According to PET-OMat-S (machine-learned potential), barium ruthenium iron oxide (Ba2RuFeO6) [Fm-3m] has a lowest Γ-point phonon frequency excluding acoustic modes (imaginary reported as negative) of 124.4 cm-1.